DFT results

compound & space group & method & tuned share of exact exchange at short range [%] & spread of the Wannier function that it's tuned on [Å²] \\
\hline
rhombohedral Zn$_{9}$Ge$_{8}$Ta$_{2}$O$_{30}$ & R3 & an optimally tuned hybrid (PBE-based) & 26.8 & 0.97 \\
Tl4V2O7 & P-3m1 & an optimally tuned hybrid (PBE-based) & 49.6 & 2.71 \\
tetragonal Zn$_{4}$O$_{3}$Se & I$\bar{4}$2m & an optimally tuned hybrid (PBE-based) & 36.6 & 2.12 \\